First-principles data

Zr6SiP2 (P-62m); SevenNet-0 (machine-learned potential); unit cell volume: 172.7 Å³; number of atoms in the cell: 9
MnFeAl4 (P4/mmm); SOGGA; cell volume V (6 atoms): 76.09 Å³
Sc5ZrRh4 (P4/mmm); PBEsol; unit cell volume (10 atoms): 174.3 Å³
PbHg4SeTe4 (R3m); r2SCAN; unit cell volume (hexagonal axes): 1095 Å³; number of atoms in the cell: 30; volume per atom: 36.49 Å³
Sc7NI12 (R-3); r2SCAN+rVV10; conventional cell volume (hexagonal axes, Z = 3): 1843 Å³; volume per atom: 30.72 Å³
YLF (P4/mmm); LDA; unit cell volume: 68.09 Å³; number of atoms in the cell: 6; volume per atom: 11.35 Å³
Na2Fe2MoO5 (P-1); r2SCAN+U; conventional cell volume (Z = 2): 221.0 Å³
Ti2MoCu (Fm-3m); r2SCAN; cell volume: 238.9 Å³; number of atoms in the cell: 16